Simulation summary

When CaCu2O3 (Pmmn) is calculated with DFT-r2SCAN, the magnetic moment is 0.00 μB/formula unit. When RbLiPu2Se4 (Cmcm) is calculated with r2SCAN+rVV10, the magnetic moment per formula unit is 0.00 μB. We ran PBE0 on CuInS2 (C222) and found that its net moment per formula unit is 0.00 μB. When post-perovskite Mn2O3 is calculated with DFT-r2SCAN, the net moment per formula unit is 0.00 μB. When tetragonal spinel MgMn2O4 is calculated with r2SCAN+U, the magnetic moment is 0.00 μB per formula unit. We ran DFT-PBEsol on Pd3Co (C2/c) (remark: another spin order may be lower) and found that its total spin moment is 3.07 μB/formula unit. We ran DFT-r2SCAN on MgCo3Zn2 (P3m1) (remark: the magnetic order is undecided) and found that its total magnetic moment is 5.45 μB/formula unit. When Ca2GeSe4 (Pnma) is calculated with DFT-r2SCAN, the total magnetic moment per formula unit is 0.00 μB.